Calculated properties

Task: estimate the HSE06 hybrid DFT result for HfZr2C3 [P3m1] (+0.8% biaxial strain in the (0001) plane).
Answer: softest optical mode frequency at q = 0 (negative if unstable) 81.72 cm⁻¹

Task: estimate the r2SCAN meta-GGA result for TiWSi [Pnma].
Answer: modulus of rigidity 116 GPa, Young modulus 293 GPa, Poisson ratio (ν) 0.26, ρ 9.48 g cm⁻³, bulk modulus 207 GPa and universal anisotropic index 0.48